Computed values

Calculations on La2NiN (Cmcm) with DFT-r2SCAN yield an EFG Vzz (Ni) of 3.75 ×10²¹ V/m², a nickel electric field gradient (EFG) asymmetry parameter of 0.53, an absolute value of the nuclear quadrupole coupling constant of nickel of 14.7 MHz, a highest NQR transition frequency for Ni of 7.67 MHz, an EFG Vzz (N) of -0.99 ×10²¹ V/m² and a nitrogen electric field gradient (EFG) asymmetry parameter of 0.11. Calculations on Ba2Pt6ZnB (R-3m) with DFT-r2SCAN yield an EFG Vzz (Ba) of -2.36 ×10²¹ V/m², a barium electric field gradient (EFG) asymmetry parameter of 0.00, an absolute value of the nuclear quadrupole coupling constant of barium of 13.5 MHz, a highest NQR transition frequency for Ba of 6.74 MHz, an EFG Vzz (Zn) of -9.60 ×10²¹ V/m² and a zinc electric field gradient (EFG) asymmetry parameter of 0.00. Calculations on LaBiCu2O2S2 (P4mm) with DFT-r2SCAN yield an EFG Vzz (La) of 0.94 ×10²¹ V/m², a lanthanum electric field gradient (EFG) asymmetry parameter of 0.00, an absolute value of the nuclear quadrupole coupling constant of lanthanum of 4.68 MHz, a highest NQR transition frequency for La of 1.00 MHz, an EFG Vzz (Bi) of -15.1 ×10²¹ V/m² and a bismuth electric field gradient (EFG) asymmetry parameter of 0.00. Calculations on Ba2Ag5Zn4 (C2/m) with DFT-r2SCAN yield an EFG Vzz (Ba) of 5.11 ×10²¹ V/m², a barium electric field gradient (EFG) asymmetry parameter of 0.42, an absolute value of the nuclear quadrupole coupling constant of barium of 29.1 MHz and a highest NQR transition frequency for Ba of 15.0 MHz. With DFT-r2SCAN, we obtain for Hf2Rh5AlB2 (P4/mbm) an EFG Vzz (Hf) of -8.12 ×10²¹ V/m², a hafnium electric field gradient (EFG) asymmetry parameter of 0.90, an absolute value of the nuclear quadrupole coupling constant of hafnium of 662 MHz, a highest NQR transition frequency for Hf of 130 MHz, an EFG Vzz (Al) of 0.51 ×10²¹ V/m² and an aluminum electric field gradient (EFG) asymmetry parameter of 0.00. With DFT-r2SCAN, we obtain for Sr2Pd2Cu (Immm) an EFG Vzz (Sr) of 4.75 ×10²¹ V/m², a strontium electric field gradient (EFG) asymmetry parameter of 0.81, an absolute value of the nuclear quadrupole coupling constant of strontium of 35.0 MHz, a highest NQR transition frequency for Sr of 5.51 MHz, an EFG Vzz (Pd) of 12.4 ×10²¹ V/m² and a palladium electric field gradient (EFG) asymmetry parameter of 0.87. Calculations on SrMgBe2F8 (C2/m) with DFT-r2SCAN yield an EFG Vzz (Sr) of -7.87 ×10²¹ V/m², a strontium electric field gradient (EFG) asymmetry parameter of 0.39, an absolute value of the nuclear quadrupole coupling constant of strontium of 58.1 MHz, a highest NQR transition frequency for Sr of 9.55 MHz, an EFG Vzz (Mg) of -1.71 ×10²¹ V/m² and a magnesium electric field gradient (EFG) asymmetry parameter of 0.36. With DFT-r2SCAN, we obtain for BaCaCuGeSi2 (Fmmm) an EFG Vzz (Ge) of -5.67 ×10²¹ V/m², a germanium electric field gradient (EFG) asymmetry parameter of 0.80, an absolute value of the nuclear quadrupole coupling constant of germanium of 26.9 MHz, a highest NQR transition frequency for Ge of 4.24 MHz, an EFG Vzz (Si) of -2.59 ×10²¹ V/m² and a silicon electric field gradient (EFG) asymmetry parameter of 0.48. With r²SCAN+rVV10, we obtain for Ti2PdBi (P-3m1) an EFG Vzz (Pd) of 6.09 ×10²¹ V/m², a palladium electric field gradient (EFG) asymmetry parameter of 0.00, an absolute value of the nuclear quadrupole coupling constant of palladium of 97.2 MHz, a highest NQR transition frequency for Pd of 29.1 MHz, an EFG Vzz (Bi) of -14.3 ×10²¹ V/m² and a bismuth electric field gradient (EFG) asymmetry parameter of 0.00. Calculations on La4RhAl12 (Im-3m) with DFT-r2SCAN yield an EFG Vzz (La) of 4.02 ×10²¹ V/m², a lanthanum electric field gradient (EFG) asymmetry parameter of 0.00, an absolute value of the nuclear quadrupole coupling constant of lanthanum of 20.0 MHz, a highest NQR transition frequency for La of 4.29 MHz and an EFG Vzz (Rh) of 0.00 ×10²¹ V/m². Calculations on Sr2AcNbO6 (P21/c) with DFT-r2SCAN yield an EFG Vzz (Sr) of -6.12 ×10²¹ V/m², a strontium electric field gradient (EFG) asymmetry parameter of 0.57, an absolute value of the nuclear quadrupole coupling constant of strontium of 45.2 MHz, a highest NQR transition frequency for Sr of 7.33 MHz, an EFG Vzz (Ac) of -17.6 ×10²¹ V/m² and an actinium electric field gradient (EFG) asymmetry parameter of 0.99. Calculations on K3Sr2IrO6 (C2/m) with DFT-r2SCAN yield an EFG Vzz (Sr) of 9.69 ×10²¹ V/m², a strontium electric field gradient (EFG) asymmetry parameter of 0.07, an absolute value of the nuclear quadrupole coupling constant of strontium of 71.5 MHz and a highest NQR transition frequency for Sr of 11.9 MHz. With r²SCAN+rVV10, we obtain for BaYAuTe2Se (Cmcm) an EFG Vzz (Ba) of 0.53 ×10²¹ V/m², a barium electric field gradient (EFG) asymmetry parameter of 0.31, an absolute value of the nuclear quadrupole coupling constant of barium of 3.00 MHz, a highest NQR transition frequency for Ba of 1.53 MHz, an EFG Vzz (Y) of -1.89 ×10²¹ V/m² and an yttrium electric field gradient (EFG) asymmetry parameter of 0.86. Calculations on Sr2YNbO6 (C2/m) with DFT-r2SCAN yield an EFG Vzz (Nb) of -1.45 ×10²¹ V/m², a niobium electric field gradient (EFG) asymmetry parameter of 0.82, an absolute value of the nuclear quadrupole coupling constant of niobium of 11.2 MHz and a highest NQR transition frequency for Nb of 1.77 MHz. Calculations on Cs2NaRuCl6 (P-3m1) with r²SCAN+rVV10 yield an EFG Vzz (Cl) of 15.2 ×10²¹ V/m², a chlorine electric field gradient (EFG) asymmetry parameter of 0.20, an absolute value of the nuclear quadrupole coupling constant of chlorine of 30.1 MHz and a highest NQR transition frequency for Cl of 15.1 MHz. Calculations on RbNaTiF6 (P312) with DFT-r2SCAN yield an EFG Vzz (F) of 4.60 ×10²¹ V/m² and a fluorine electric field gradient (EFG) asymmetry parameter of 0.11.